When NiNb2O6 (Pbcn) is measured, the band gap is 2.2 eV (columbite-type orthorhombic). r²SCAN+U predicts that nickel niobate (NiNb$_{2}$O$_{6}$) in No. 60 has a calculated energy gap of 3.16 eV.

r²SCAN+rVV10 with HSE06 band edges predicts that the hexagonal CdSe(10$\bar{1}$0)/cubic CsAu(110) heterointerface has a hole barrier from CdSe into CsAu of -0.40 eV and an electron barrier from CsAu into CdSe of -0.02 eV.